Calculated properties

Crystal; Symmetry; Case; Functional; Remark; Result
wurtzite InSb; P63mc; Te on Sb's site, in the growth that favours it most; r2SCAN+rVV10 with HSE06 band edges; -; defect formation energy E^f for a mid-gap Fermi level 0.11 eV
Nb5Ge2Sb; I4/mcm; -; DFT-r2SCAN; -; "CIE L* 76; CIELAB a* (+ red, − green) 1; colour coordinate b* 3; CIELAB chroma 3"
Ca4Ga2Ge5; P2/m; -; DFT-r2SCAN; -; calculated Eg 0.00 eV
TcIr; P-6m2, no. 187; -; the Boltzmann equation for a metal (on r2SCAN's electron-phonon coupling, with PBEsol's spin-orbit correction); -; "electron λ_mfp (300 K, r2SCAN, any SOC correction applied) 7.0 nm; resistivity due to phonon scattering at 300 K, calculated with the r2SCAN functional and any correction for spin-orbit interaction 9.16 uOhm cm; ρ(300 K) for 8 nm × 8 nm wire (r2SCAN, SOC-corrected where applicable) 12.6 uOhm cm; r2SCAN Drude scattering time τ of electrons at 300 K, including any SOC correction 8.9 fs; ρ_max/ρ_min over crystal directions 1.09; electron-phonon resistivity at 300 K along the direction of highest conductivity 8.67 uOhm cm"
Ta2B on 6H-SiC(0001); -; -; DFT-r2SCAN; -; interfacial energy 2.55 J m-2
Na2PdSe2; Immm, no. 71; -; r2SCAN shifted to the HSE06 gap; -; "calculated excess of the optical onset over the energy gap 0.92 eV; absorption threshold for vertical transitions at α = 10 μm⁻¹ 2.05 eV; ideal PCE at 0.5 μm absorber thickness (direct transitions only) 10.9 %"
Ge7Si; P-4m2; +2% uniaxial strain along [100]; Tersoff (force field); -; "strain energy 3.955 meV per atom; uniaxial stress (tension positive) 2.841 GPa"
TiV2O4; Pnma, no. 62; -; r2SCAN+U; -; "G-modulus 55 GPa; Young's modulus E 144 GPa"
Ga2SiO5; P63/mmc; -; DFT-r2SCAN; -; net magnetic moment μ 0.00 μ_B/atom
Mn2Pt5In; Pbam; -; DFT-r2SCAN; -; "n(In 5p) per atom summed over filled states 2.4; mean energy of the filled indium 5p states measured from the Fermi level -4.31 eV"
sapphire (Al2O3); -; yttrium atom occupying an aluminum lattice site adjacent to interstitial oxygen (Y_{Al}–O_{i}); DFT-r2SCAN; Y_Al–O_i(-2) is lower with its parts further apart; metastable charge-state transition level (1-/2-) referenced to the VBM 3.34 eV
Ti3N2H; P-3m1, no. 164; -; DFT-r2SCAN; -; "crystal density 5.06 g/cm3; decomposition energy ΔEd (compound minus competing phases) 53 meV per atom; density of states at the Fermi level 0.58 per eV per atom"
In2Al4As5Sb; P3m1, no. 156; under biaxial strain of -0.5% in the (0001) plane; DFT-PBEsol; -; "hole effective mass mh* harmonically averaged over directions 0.208 m_e; strain energy 0.560 meV per atom; average in-plane stress (tensile positive) -0.688 GPa"
Pd2SiGeS8; P-1, no. 2; -; DFT-PBEsol; doubtful: it includes the strain energy of another functional's geometry; enthalpy of mixing ΔH_mix from the C2/m end members PdSiS4 and PdGeS4 1.987 meV per atom
ZnGeAsP; Cc, no. 9; -; DFT-r2SCAN; -; "energy above hull (E_hull) 3 meV per atom; cohesive energy 3.16 eV per atom; crystal density 4.79 g/cm3"
Mg2LaTaSe6; R-3, no. 148; -; DFT-r2SCAN; -; calculated minimum direct energy gap 0.957 eV
La5IrSe4; I4/mmm, no. 139; -; r2SCAN+rVV10; -; "wavelength of the reflectance dip 670 nm; reflectivity at the bottom of the spectral dip 20 %"
C22H13IO2; P-1; -; r2SCAN+rVV10; -; "electron density-of-states effective mass 5.0 m_e; NC (300 K) 2.8e+20 cm^-3; energy separation between the two lowest conduction bands 0.02 eV; mh* 31 m_e; hole DOS mass mdh 12 m_e; effective valence band density of states (300 K) 1.1e+21 cm^-3"
Ba2ThTiS6; C2/m, no. 12; -; r2SCAN+rVV10; -; E_form -2.13 eV per atom
CsScHf3O8 (010) surface; Cm, no. 8; -; DFT-r2SCAN; -; surface energy per unit area 1.57 J m-2
Ca2AgNpO6; C2/m, no. 12; -; DFT-r2SCAN; -; energy separation to the next valence band of the same spin 0.19 eV
Al6C3N2; R-3m, no. 166; at a temperature of 300 K; DFT-r2SCAN; -; "κ_lat (a axis) 45 W/(m·K); phonon thermal conductivity along b 45 W/(m·K); κL along c 27 W/(m·K)"
LiLa4CuO8; Cmmm, no. 65; -; DFT-r2SCAN; -; calculated lowest direct bandgap 1.27 eV
Cs6US6; R-3, no. 148; -; r2SCAN+rVV10; -; "energy above hull (E_hull) 0.0 meV per atom; cohesive energy 3.73 eV per atom; crystal density 4.60 g/cm3; formation energy with SOC -1.499 eV per atom"